Simulation summary

Compound & Space group & Case & Method & Remark & Result & observed \\
\hline
trigonal Mo$_{3}$TiSe$_{2}$Te$_{6}$ & P3m1, No. 156 & +2% uniaxial strain along [1-100], other dimensions held & rVV10 & without LO-TO splitting & highest Γ-point phonon frequency 291 cm⁻¹ & - \\
tetragonal vanadyl molybdate & P4/n, No. 85 & - & GW (G0W0 from r2SCAN) & - & calculated energy band gap 2.32 eV & optical gap 0.9 eV (direct allowed plot, lower of two edges, photoacoustic spectroscopy) \\
rhombohedral AlY$_{3}$N$_{4}$ & R3m, No. 160 & - & HSE06 & - & mean atomic volume 16.2 Å^3/atom & - \\
tetragonal BiAgOSe & P4/nmm, No. 129 & - & r2SCAN shifted to the HSE06 gap + spin-orbit coupling & - & long-wavelength refractive index 3.40; high-frequency relative permittivity 11.5; n(589 nm) 4.11; Δn (long-wavelength limit) 0.173; optical anisotropy Δn (589 nm) 0.243; photon energy at which the direct absorption coefficient reaches 1 μm⁻¹ 1.20 eV & - \\
orthorhombic Ba$_{2}$Ge & Pnma, No. 62 & at 300 K & r2SCAN & - & median mean free path Λ of thermal energy carriers 13 nm; median v$_{g}$ (heat carriers) 1.3 km/s; median phonon lifetime (heat-carrying modes) 9.1 ps & - \\
rhombohedral FeMnBaP$_{2}$O$_{8}$ & R3, No. 146 & - & r2SCAN & not the ground state; doubtful: two programs disagree under PBEsol & total magnetic moment per atom 0.69 μB/atom & - \\
hexagonal Zn$_{2}$Ni$_{3}$Sc & P6/mmm, No. 191 & - & r2SCAN & - & Sc-site V$_{zz}$ 1.59 ×10²¹ V/m²; η of the EFG at Sc 0.00; abs(C$_{Q}$) for Sc 8.43 MHz; highest NQR transition frequency for Sc 1.81 MHz; Ni-site V$_{zz}$ -3.76 ×10²¹ V/m²; η of the EFG at Ni 0.13 & - \\
beryllium cadmium tin phosphide BeCdSn$_{2}$P$_{4}$ & I$\bar{4}$, No. 82 & - & HSE06 & - & lattice thermal conductivity along the a axis at 300 K from the Boltzmann transport equation with HSE06 20.55 W/(m·K); κ$_{L}$ along b at 300 K (BTE, HSE06) 20.55 W/(m·K); lattice thermal conductivity along the c axis at 300 K (BTE, HSE06) 19.58 W/(m·K); Λ at κ$_{cum}$/κ$_{L}$ = 0.5 (HSE06 phonon BTE, 300 K) 433.5 nm; isotopically pure mean κ$_{L}$ at 300 K (HSE06, BTE) 21.79 W/(m·K); HSE06-BTE ratio of four-phonon to total scattering for heat-conducting modes at T = 300 K 7.6 % & - \\
monoclinic CsMo$_{2}$O$_{11}$P$_{2}$ & P2$_{1}$/c, No. 14 & - & HSE06 & - & calculated energy band gap 2.49 eV & - \\
monoclinic HfYF$_{7}$ & P2$_{1}$, No. 4 & - & r2SCAN & - & Fröhlich coupling constant α for electrons 8.26; valence-band Fröhlich constant 24.2; effective LO phonon energy ħω_LO 52 meV & - \\
tetragonal barium triselenide & P$\bar{4}$2$_{1}$m, No. 113 & conduction electrons & HSE06 + spin-orbit coupling & - & thermopower S with 1e+18 carriers/cm³ at 300 K -460 uV/K; thermopower S with 1e+19 carriers/cm³ at 300 K -267 uV/K; thermopower S with 1e+20 carriers/cm³ at 300 K -108 uV/K; thermopower S with 1e+21 carriers/cm³ at 300 K -56 uV/K & - \\
hexagonal Ru$_{4}$Fe$_{3}$Ta & P$\bar{6}$m2, No. 187 & double counting: fixed, bands: r2scan, kelvin: 600 & r2SCAN+DMFT at 600 K with a fixed double counting & - & spectral weight on magnetic ions normalised to the total at the poorer edge of the DMFT energy gap, assigned 0 if there is no gap or a broad band sets it 0.00 % & - \\
orthorhombic aluminium tetraoxycarbide & Cmc2$_{1}$, No. 36 & - & r2SCAN & - & maximum phonon frequency 954 cm⁻¹; highest LO phonon frequency at Γ 954 cm⁻¹; phonon band center 500 cm⁻¹; T$_{D}$ derived from the average phonon frequency 959 K; largest gap in the phonon spectrum 0 cm⁻¹; zero-point vibrational energy 92.9 meV per atom & - \\
trigonal HgCeKCl$_{6}$ & P$\bar{3}$1c, No. 163 & - & r2SCAN+rVV10 & - & Ce-projected spin moment magnitude from a calculation with spin-orbit coupling 0.98 Bohr magnetons & - \\
rhombohedral MgAl$_{3}$NO$_{2}$F$_{12}$ & R$\bar{3}$m, No. 166 & - & r2SCAN+rVV10 & - & incompressibility 67 GPa & - \\
hexagonal zirconium dialuminide & P6/mmm, No. 191 & -4.5% uniaxial strain along [1-100] & PET-MAD-S 1.6 (machine-learned potential) & - & lowest zone-center optical phonon frequency (negative if imaginary) 135.8 cm⁻¹ & - \\
GdRhBr6 & C2 & - & r2SCAN+rVV10 & - & hole effective mass parallel to the layers 3.7 m_e; density-of-states mass m$_{d}$* for holes 3.3 m_e; effective DOS N$_{v}$ (T = 300 K) 1.5e+20 per cm³; ΔE to next VB (same spin) 0.22 eV; energy distance to the opposite-spin VBM 0.03 eV & - \\
Rb5SbS4Br2 & Amm2 & - & r2SCAN+rVV10 & - & effective electron mass in the c direction 1.3 m_e; m$_{e}$*[010] 1.4 m_e; electron effective mass along [100] 1.6 m_e & - \\
erbium pyrogermanate (Er$_{2}$Ge$_{2}$O$_{7}$) & - & Mg replacing Er (Mg$_{\mathrm{Er}}$) & HSE06 & 4f levels left out & (1+/1-) defect level above the top of the valence band 1.22 eV; (1+/1-) defect level below the bottom of the conduction band 4.55 eV & - \\
cubic TaK$_{2}$SbO$_{6}$ & Fm$\bar{3}$m, No. 225 & temperature: 300 & r2SCAN & - & maximum directional lattice thermal conductivity at 300 K from the Boltzmann transport equation with r2SCAN 18.95 W/(m·K); average lattice thermal conductivity κ$_{L}$ at 300 K without isotope scattering (Boltzmann transport equation, r2SCAN) 19.25 W/(m·K); four-phonon scattering rate of heat-carrying phonons normalized to their total rate at 300 K (Boltzmann equation, r2SCAN functional) 7.7 %; Λ$_{50}$ at 300 K (phonon BTE, r2SCAN) 43.2 nm; a-axis lattice thermal conductivity at 300 K (r2SCAN, phonon BTE) 18.95 W/(m·K); lattice thermal cond. κ$_{latt}$ ∥ b (T = 300 K, r2SCAN, Boltzmann eq.) 18.95 W/(m·K) & - \\
Rh2PtBi4 & Fdd2 & - & r2SCAN & - & formation enthalpy -0.18 eV atom⁻¹ & - \\
tetragonal ordered InAs$_{0.5}$P$_{0.5}$ & I$\bar{4}$2d, No. 122 & As antisite on the In site (As$_{\mathrm{In}}$), in the growth that favours it most & r2SCAN+rVV10 with HSE06 band edges & - & defect formation energy ΔH$_{D}$,q (q = +2, E$_{F}$ = E$_{V}$) 0.51 eV; defect formation energy ΔH$_{D}$,q (q = +1, E$_{F}$ = E$_{V}$) 0.84 eV; defect formation energy ΔH$_{D}$,q (q = 0, E$_{F}$ = E$_{V}$) 1.52 eV; defect formation energy ΔH$_{D}$,q (q = -1, E$_{F}$ = E$_{V}$) 3.13 eV & - \\
triclinic MoCu$_{3}$O$_{6}$ & P$\bar{1}$, No. 2 & - & r2SCAN & - & formation enthalpy -1.23 eV atom⁻¹ & - \\
YNaSSe & Cmmm & - & LDA & - & mean atomic volume 22.5 Å^3/atom & - \\